r2SCAN meta-GGA gives a-Al2O3 covered by crystalline AlTi, with 2 interfacial O atoms per nm² (remark: a learned potential made the glass) a workfunction of the detached gate metal of 4.143 eV and an ideal work of separation with unrelaxed surfaces of 1.992 J/m^2.